EuICl [Pnma] was studied in r2SCAN+rVV10, where its magnetic moment equals 2.3 μB per atom. Cs2CuCl3F [Immm] was studied in r2SCAN+rVV10, where its formation energy equals -1.9 eV per atom. BaSrZrO4 [I4mm] was studied in r2SCAN meta-GGA, where its electronic permittivity equals 4.03, its refractive index equals 2.01, its birefringence equals 0.031, its reflectance below the gap equals 0.112, its electronic polarisability equals 13.6 Å³ per formula unit and its highest polar longitudinal frequency equals 688 cm-1. Within r2SCAN meta-GGA, IrTcCeSi₂ [I4̄m2] is found to have an absorption of a small sphere in water (400 to 700 nm) of 15 μm²/μm³ and an absorption of a small sphere in water (700 to 1350 nm) of 6.1 μm²/μm³.